Q: What does phonons alone in r²SCAN, at 300 K give for CaRhH3 (space group Pm-3m, no. 221)?
A: The electron MFP at 300 K from r²SCAN is 69.1 nm.

Task: estimate the DFT (r2SCAN) result for YSc2NbN4 (space group I4/mmm).
Answer: volume 11.9 Å³ per atom

Q: What does DFT (r2SCAN) give for Cu2ZnTiS4 (space group I-4)?
A: The density ρ is 4.06 g/cm3, the energy relative to competing phases is 36 meV atom⁻¹ and the cohesive energy is 4.12 eV/atom.

Q: What does HSE (33% exact exchange) defect calculations give for GaP, doped with 10^18.8 cm⁻³ Be, grown at 900 °C with anion share 0?
A: The acceptor energy level is 0.0392 eV.

Q: What does DFT-PBE give for Al3PSb2 (space group P3m1, no. 156) (with the lattice vectors of Al3PAs2)?
A: The calculated bandgap energy is 0.22 eV.

Task: estimate the DFT-PBE result for Zr5Zn3 (space group P63/mcm, no. 193).
Answer: density ρ 6.80 g/cm3, energy relative to competing phases 45 meV atom⁻¹, cohesive energy 4.46 eV/atom and density of states at the Fermi level 1.16 per eV per atom

Q: What does DFT (r2SCAN) give for Tc5ZnGa3Si6 (space group P-1, no. 2)?
A: The density ρ is 7.78 g/cm3 and the cohesive energy is 5.08 eV/atom.

Task: estimate the r²SCAN+D4 result for W3Te2S4 (space group Cm, no. 8).
Answer: energy of exfoliation 21.9 meV/Å²